DFT results

Q: What does PET-MAD-S 1.6 (machine-learned potential) give for HfMoSi (space group P3m1)?
A: The unit-cell volume (Z = 1) is 53.18 Å³.

Q: What does rVV10 give for InAlSeTe2 (space group R3m)?
A: The unit cell volume (hexagonal axes) is 429.7 Å³ and the number of atoms in the cell is 15.

Q: What does rVV10 give for Sn2TiS2Se4 (space group P-3m1)?
A: The unit cell volume is 222.0 Å³ and the number of formula units Z is 1.

Task: estimate the PBE+U result for Ba3ScCoO6 (space group R-3c).
Answer: cell volume (hexagonal axes) 997.9 Å³ and number of formula units Z 6

Task: estimate the vdW-DF2 result for tungstenite (WS2) (space group P6_3/mmc).
Answer: cell volume (6 atoms) 121.0 Å³

Q: What does r²SCAN give for Cr3Co3B8 (space group Pmm2)?
A: The unit-cell volume (Z = 1) is 106.8 Å³ and the volume per atom is 7.630 Å³.

Task: estimate the r²SCAN result for Y5Ga3N8 (space group C222).
Answer: unit cell volume 414.9 Å³ and number of formula units Z 2

Q: What does PBEsol give for Mg4ZnHgO6 (space group C2/m)?
A: The unit cell volume is 248.2 Å³ and the number of atoms in the cell is 24.

Task: estimate the r2SCAN+rVV10 result for SrMg2In2 (space group I4/mmm).
Answer: unit cell volume 277.5 Å³ and number of formula units Z 2

Task: estimate the HSE06 result for W6AlGa2C3 (space group Cm).
Answer: unit cell volume 310.4 Å³ and number of formula units Z 2

Task: estimate the HSE06 result for LiZnAsO4 (space group I-4).
Answer: unit cell volume 182.0 Å³ and number of formula units Z 2

Task: estimate the PBEsol result for D022-TiGa3 (space group I4/mmm).
Answer: unit cell volume 121.6 Å³ and number of atoms in the cell 8

Task: estimate the SevenNet-l3i5 (machine-learned potential) result for HfVO4 (space group I-4m2).
Answer: unit cell volume (12 atoms) 154.2 Å³

Task: estimate the r2SCAN-L result for In8P4As3Sb (space group P3m1).
Answer: unit-cell volume 449.0 Å³, number of formula units Z 1 and volume per atom 28.07 Å³

Task: estimate the HSE06 result for CuAl (space group P2/m).
Answer: volume of the conventional unit cell (Z = 3) 81.51 Å³ and volume per atom 13.59 Å³

Task: estimate the PBE result for Hf2Pd (space group I4/mmm).
Answer: cell volume (Z = 2) 117.5 Å³

Q: What does PBE give for TaCo4Ni3Si4 (space group Pm)?
A: The unit cell volume (12 atoms) is 139.8 Å³ and the volume per atom is 11.65 Å³.

Q: What does MACE-MPA-0 (machine-learned potential) give for HfWO5 (space group Amm2)?
A: The cell volume (Z = 2) is 205.4 Å³ and the volume per atom is 14.67 Å³.

Q: What does PBE give for NaTaS3 (space group R3c)?
A: The unit cell volume (hexagonal axes) is 649.2 Å³ and the number of atoms in the cell is 30.

Q: What does r2SCAN+rVV10 give for CsCu2TaSe4 (space group Ama2)?
A: The volume of the unit cell (Z = 4) is 868.2 Å³.

Task: estimate the r²SCAN result for WCrB2 (space group Amm2).
Answer: conventional cell volume 76.24 Å³ and number of atoms in the cell 8

Task: estimate the r²SCAN result for LiEu3N2 (space group P-3m1).
Answer: cell volume (6 atoms) 135.1 Å³

Task: estimate the PBEsol result for NaVCl3 (space group P6_3/mmc) (remark: not the ground state; doubtful: it relaxed to a cell whose proportions differ from the given one's by over 8%).
Answer: conventional cell volume 222.0 Å³ and number of atoms in the cell 10

Q: What does HISS give for Ti6PdIn (space group Pm-3)?
A: The unit cell volume (8 atoms) is 134.0 Å³.

Q: What does r²SCAN give for Co11Ga (space group P-3m1)?
A: The cell volume is 262.1 Å³ and the number of atoms in the cell is 24.

Q: What does r²SCAN give for Sr2AuAs (space group Fm-3m)?
A: The unit cell volume (Z = 4) is 441.6 Å³.

Q: What does r2SCAN+U give for Li3Ag2FeCl8 (space group C2/m)?
A: The cell volume (28 atoms) is 576.8 Å³.

Task: estimate the LDA result for BaLuCuAlO5 (space group P4mm).
Answer: unit-cell volume 105.7 Å³, number of atoms in the cell 9 and volume per atom 11.75 Å³

Task: estimate the r²SCAN result for 1T-ZrSe2.
Answer: cell volume V 80.67 Å³ and number of atoms in the cell 3

Task: estimate the SOGGA result for LiLuS2 (space group R-3m).
Answer: conventional cell volume (hexagonal axes) 221.5 Å³ and number of formula units Z 3

Task: estimate the PBE result for In4GaAl2P7 (space group R3m).
Answer: cell volume (hexagonal axes, 42 atoms) 1007 Å³

Task: estimate the PBEsol result for PbLaTi2O6 (space group R32).
Answer: unit cell volume (hexagonal axes) 359.9 Å³ and number of atoms in the cell 30